DFT results

According to r2SCAN-L, CoV (Pm3̄m, no. 221) has a unit-cell volume (2 atoms) of 24.21 Å³ and a volume per atom of 12.11 Å³.
At the DFT-PBEsol level, tetragonal calcium titanium trioxide perovskite shows a unit-cell volume (20 atoms) of 221.3 Å³.
At the PET-MAD-S 1.6 (machine-learned potential) level, Sn₅C₄Si₃ (P3m1, no. 156) shows a unit-cell volume (12 atoms) of 210.3 Å³ and a volume per atom of 17.53 Å³.
According to PET-MAD-S 1.6 (machine-learned potential), Ta₂Al₃Sn (Fmmm, no. 69) has a unit-cell volume of 515.7 Å³ and a number of formula units Z of 4.
At the DFT-r2SCAN level, Li3Cd2In3 (R3m) shows a unit-cell volume (hexagonal axes, 24 atoms) of 493.0 Å³ and a volume per atom of 20.54 Å³.
At the DFT-r2SCAN level, BaLaAgS3 (Cmcm) shows a unit-cell volume (24 atoms) of 632.3 Å³.
At the DFT-r2SCAN level, Cr₆IrRh (Pm3̄, no. 200) shows a unit-cell volume of 97.09 Å³, a number of formula units Z of 1 and a volume per atom of 12.14 Å³.
At the r2SCAN+rVV10 level, strontium selenate (I4₁/a, no. 88) shows a unit-cell volume (24 atoms) of 328.6 Å³ and a volume per atom of 13.69 Å³.
According to DFT-r2SCAN, TiWCr₂ (Fm3̄m, no. 225) has a unit-cell volume of 217.0 Å³, a number of formula units Z of 4 and a volume per atom of 13.56 Å³.
At the r2SCAN+rVV10 level, EuCN2 (Pnma) shows a unit-cell volume (16 atoms) of 251.8 Å³.
At the DFT-r2SCAN level, LiTaWO₆ (P4₂nm, no. 102) shows a unit-cell volume (Z = 2) of 201.2 Å³.
At the MACE-MPA-0 (a learned potential that was trained on PBE), at its own relaxed structure and not DFT's level, full-Heusler Ni₂VSn (remark: in space group I4/mmm) shows a unit-cell volume of 221.1 Å³ and a number of formula units Z of 4.
According to DFT-HSE06, BeCu₂GeTe₄ (I4̄, no. 82) has a unit-cell volume of 410.3 Å³ and a number of formula units Z of 2.
At the DFT-PBE level, Cu₂InAlO₄ (P3̄m1, no. 164) shows a unit-cell volume of 97.76 Å³, a number of formula units Z of 1 and a volume per atom of 12.22 Å³.
At the PBE+U level, Mg₃Mn₂O₆ (R3̄c, no. 167) shows a unit-cell volume (hexagonal axes, Z = 6) of 700.3 Å³.
According to DFT-r2SCAN, La₂Pd₆B (R3̄m, no. 166) has a unit-cell volume (hexagonal axes) of 472.0 Å³ and a number of formula units Z of 3.
According to r2SCAN+rVV10, Bi2Hg4TaF12 (P1) has a unit-cell volume of 1351 Å³ and a number of atoms in the cell of 76.
At the DFT-HSE06 level, Mg₃TeSe₂ (Cc, no. 9) shows a unit-cell volume of 686.2 Å³, a number of formula units Z of 4 and a volume per atom of 28.59 Å³.
According to MACE-MPA-0+D3(BJ) (machine-learned potential), Bi₂Br₃I₃ (Cm, no. 8) has a unit-cell volume of 639.6 Å³ and a number of formula units Z of 2.
At the PET-OMat-S (machine-learned potential) level, Hf₂Fe₇ (C2/m, no. 12) shows a unit-cell volume (Z = 2) of 238.6 Å³ and a volume per atom of 13.25 Å³.
According to DFT-r2SCAN, ScHf₂NiCu₂Al₃ (Amm2, no. 38) has a unit-cell volume of 287.5 Å³ and a number of atoms in the cell of 18.
According to DFT-PBEsol, V₂Ta (P3̄m1, no. 164) has a unit-cell volume (3 atoms) of 43.90 Å³.
According to DFT-r2SCAN, BaMg₂Si₂O₇ (Pnma, no. 62) has a unit-cell volume (48 atoms) of 638.9 Å³.
At the PET-OMat-S (machine-learned potential) level, B₄P₂AsSb (R3m, no. 160) shows a unit-cell volume (hexagonal axes, 24 atoms) of 333.9 Å³.